Simulation summary

face-centered cubic Al by PBE => cell volume V 65.96 Å³, number of atoms in the cell 4
LiCa₂Al in No. 225 by PBE => conventional cell volume 438.9 Å³, number of formula units Z 4
MgZn2S3 in Imm2 by r2SCAN+rVV10 => unit cell volume (12 atoms) 244.4 Å³, volume per atom 20.37 Å³
ordered In₀.₅Al₀.₅Sb in No. 160 by PET-OMat-S (machine-learned potential) => volume of the unit cell (hexagonal axes) 399.1 Å³, number of atoms in the cell 12
MgBeTe2 in Pmn21 by r2SCAN+rVV10 => volume of the unit cell (Z = 2) 219.6 Å³
Li₂CuSn in No. 216 by PET-OMAD-S (machine-learned potential) => cell volume V 239.3 Å³, number of atoms in the cell 16
RuNiGe₂ in No. 225 by PBEsol => unit cell volume (Z = 4) 211.8 Å³
CsSrTiI6 in P1 by r2SCAN+U+rVV10 => volume of the unit cell (Z = 1) 374.9 Å³